Simulation summary

Calculations on La3ScMg2 (#123) with DFT-r2SCAN yield a net magnetization of 0.013 T and a spin polarization at the Fermi level of 23 %.
With DFT-r2SCAN, we obtain for FeCrN2 (I-42d) a net magnetization of 0.54 T and a spin polarization at the Fermi level of -100 %.
With DFT-r2SCAN, we obtain for LaCoNiSi2 (I-4m2) a net magnetization of 0.22 T and a spin polarization at the Fermi level of 4 %.
Calculations on Mg2HfFeRh4 (#123) with DFT-r2SCAN yield a net magnetization of 0.42 T and a spin polarization at the Fermi level of 4 %.
Calculations on NaCr2Se4 (P2/m) with DFT-r2SCAN yield a net magnetization of 0.39 T and a spin polarization at the Fermi level of 67 %.
Calculations on Ba4Ag2In (#166) with DFT-r2SCAN yield a net magnetization of 0.016 T and a spin polarization at the Fermi level of -11 %.
Calculations on CaYRh (#107) with r2SCAN+rVV10 yield a net magnetization of 0.014 T and a spin polarization at the Fermi level of -27 %.
Calculations on Ce3Ga (Pm-3m) with DFT-r2SCAN yield a net magnetization of 0.45 T and a spin polarization at the Fermi level of 57 %.
With r2SCAN+U, we obtain for Li2MgCr3(SO4)6 (#1) a net magnetization of 0.26 T.
Calculations on Na3LiU2S6 (#12) with DFT-r2SCAN yield a net magnetization of 0.17 T and a spin polarization at the Fermi level of 100 %.
With DFT-r2SCAN, we obtain for Y2CuGa2 (#127) a net magnetization of 0.032 T and a spin polarization at the Fermi level of -16 %.
With r2SCAN+rVV10, we obtain for Yb8Ge3Sb5 (#139) a net magnetization of 0.021 T and a spin polarization at the Fermi level of -47 %.